Simulation summary

At the DFT-r2SCAN level, Eu3Rh8B6 (Fmmm) shows a C44 of 88.8 GPa, a C55 of 93.1 GPa and a C66 of 89.7 GPa.

According to DFT-r2SCAN, WRh2Pd (Pmmn) has a C44 of 105 GPa, a C55 of 94.8 GPa and a C66 of 91.0 GPa.